compound	space group	method	E_form [eV per atom]
SrAg2Te2	I4/mmm, no. 139	PET-OMAD-S+D3(BJ) (machine-learned potential)	-0.66
NiCoFeF6	P4_2nm, no. 102	r2SCAN+U	-2.40
UBN	Cmcm	DFT (r2SCAN)	-1.22
ZrTaRu	Cmcm, no. 63	DFT (r2SCAN)	-0.46